Bi2Se2S (R-3m); r²SCAN+rVV10; constant-volume heat capacity at 50 K 60.0 J/(mol K); constant-volume heat capacity at 100 K 97.5 J/(mol K); constant-volume heat capacity at 200 K 116.5 J/(mol K); constant-volume heat capacity at 298 K 121.0 J/(mol K); constant-volume heat capacity at 600 K 124.0 J/(mol K); constant-volume heat capacity at 1000 K 124.5 J/(mol K)
Pd2TaTi (P4/mmm); r²SCAN; E_hull 83 meV/atom; cohesive energy of the solid 5.62 eV per atom; DOS at the Fermi level 0.74 per eV per atom; band-structure Sommerfeld coefficient γ_band 7.00 mJ/(mol K²); ρ 11.66 g/cm3; ΔH_f (incl. SOC) -0.405 eV per atom
MoSc3N4 (P2/c); PBEsol+DMFT; electronic specific heat coefficient 3.728 mJ/(mol K²)
CsHgCl2 (I4/mmm); r²SCAN+rVV10; E_hull 49 meV/atom; cohesive energy of the solid 2.53 eV per atom; DOS at the Fermi level 0.006 per eV per atom; band-structure Sommerfeld coefficient γ_band 0.060 mJ/(mol K²); ρ 5.21 g/cm3; ΔH_f (incl. SOC) -1.484 eV per atom